Sr5PbP2 (I4/mcm) by r2SCAN+rVV10 -> nearest neighbours (Sr–P) 2.95 Å, nearest neighbours (Sr–Pb) 3.64 Å
ZrCo2Ni (Cmcm) by DFT-r2SCAN -> nearest neighbours (Co–Ni) 2.48 Å, nearest neighbours (Zr–Ni) 2.54 Å
Rb2LiRuF6 (Fm-3m) by DFT-r2SCAN -> nearest neighbours (Ru–F) 2.01 Å, nearest neighbours (Li–F) 2.11 Å, nearest neighbours (Rb–F) 2.91 Å
Pd4AuAl (Cmmm) by DFT-r2SCAN -> nearest neighbours (Pd–Al) 2.70 Å, nearest neighbours (Pd–Au) 2.71 Å
LaY3S6 (P2_1/m) by DFT-r2SCAN -> nearest neighbours (Y–S) 2.66 Å, nearest neighbours (La–S) 2.94 Å
MgGaAl (Pnma) by DFT-r2SCAN -> nearest neighbours (Ga–Al) 2.59 Å, nearest neighbours (Mg–Ga) 2.79 Å
CsZnVCl6 (C2) by r2SCAN+U+rVV10 -> nearest neighbours (V–Cl) 2.37 Å, nearest neighbours (Zn–Cl) 2.43 Å, nearest neighbours (Cs–Cl) 3.41 Å
ordered ZrIn0.8Al0.2 (P4/mmm) by DFT-r2SCAN -> nearest neighbours (Zr–Al) 2.97 Å, nearest neighbours (In–In) 3.12 Å, nearest neighbours (Zr–Zr) 3.12 Å